Calculated properties

Compound, Space group, System, Method, Result
CaYIr₄Ge₄, "P4/mmm, tetragonal", 193Ir Mössbauer spectrum, r2SCAN, isomer shift against Ir metal (Ir) -0.71 mm/s
CaIrTeO₆, "P3̄1c, trigonal", 193Ir Mössbauer spectrum, r2SCAN, isomer shift against Ir metal (Ir) -0.93 mm/s
LaIrGe, "Pnma, orthorhombic", 193Ir Mössbauer spectrum, r2SCAN, isomer shift against Ir metal (Ir) 0.56 mm/s
Y3IrAgAuIn3, P-6, 193Ir Mössbauer spectrum, r2SCAN, isomer shift against Ir metal (Ir) 1.17 mm/s
Ta₄Ir₂N, "Fd3̄m, cubic", 193Ir Mössbauer spectrum, r2SCAN, isomer shift against Ir metal (Ir) 1.58 mm/s
NiIr₂Pd, "R3̄m, rhombohedral", 193Ir Mössbauer spectrum, r2SCAN, isomer shift against Ir metal (Ir) 0.47 mm/s
CeIrH₃, "Cmcm, orthorhombic", 193Ir Mössbauer spectrum, r2SCAN, isomer shift against Ir metal (Ir) 0.48 mm/s
TiNiIrZn, "F4̄3m, cubic", 193Ir Mössbauer spectrum, r2SCAN, isomer shift against Ir metal (Ir) 1.18 mm/s; quadrupole splitting (Ir) 0.00 mm/s
IrPd5Zn6, Cmmm, 193Ir Mössbauer spectrum, r2SCAN, isomer shift against Ir metal (Ir) -0.94 mm/s
CaIrAuGa₂, "P4/nmm, tetragonal", 193Ir Mössbauer spectrum, r2SCAN, isomer shift against Ir metal (Ir) 0.96 mm/s
Y₂IrAu, "Fm3̄m, cubic", 193Ir Mössbauer spectrum, r2SCAN, isomer shift against Ir metal (Ir) 1.74 mm/s; quadrupole splitting (Ir) 0.00 mm/s
MgZrNiIr, "F4̄3m, cubic", 193Ir Mössbauer spectrum, r2SCAN, isomer shift against Ir metal (Ir) 1.76 mm/s; quadrupole splitting (Ir) 0.00 mm/s
RuIrGaAl, "Pmmm, orthorhombic", 193Ir Mössbauer spectrum, r2SCAN, isomer shift against Ir metal (Ir) -0.64 mm/s
BaIrCuZn, "R3m, rhombohedral", 193Ir Mössbauer spectrum, r2SCAN, isomer shift against Ir metal (Ir) 0.91 mm/s
In6IrSe2S, P1, 193Ir Mössbauer spectrum, r2SCAN+rVV10, isomer shift against Ir metal (Ir) -0.27 mm/s
LiIr(SO₄)₂, "C2/m, monoclinic", 193Ir Mössbauer spectrum, r2SCAN, isomer shift against Ir metal (Ir) -2.84 mm/s
ScNiRhIr, "Pmmm, orthorhombic", 193Ir Mössbauer spectrum, r2SCAN, isomer shift against Ir metal (Ir) 1.09 mm/s
YRh₂IrC, "P4/mmm, tetragonal", 193Ir Mössbauer spectrum, r2SCAN, isomer shift against Ir metal (Ir) -0.23 mm/s
RhIr₂Pt₂, "C2/m, monoclinic", 193Ir Mössbauer spectrum, r2SCAN, isomer shift against Ir metal (Ir) -0.15 mm/s
Hf2MnIr, P4/mmm, 193Ir Mössbauer spectrum, r2SCAN, isomer shift against Ir metal (Ir) 1.78 mm/s